DFT results

Compound; Symmetry; Theory; Direction-averaged linear CTE at 300 K from PBEsol [10⁻⁶/K]; DFT-PBEsol average linear TEC in the range 300–1000 K [10⁻⁶/K]; Mode-averaged Grüneisen parameter at 300 K calculated with the PBEsol functional; PBEsol thermal pressure coefficient at 300 K [MPa/K]
LuScO3 (lutetium scandate); Pnma, No. 62; PBEsol, quasi-harmonic to first order; 6.5; 7.8; 1.18; 3.30
Mg2Ir5B2As; P4/mbm, No. 127; PBEsol, quasi-harmonic to first order; 8.5; 9.2; 2.07; 5.79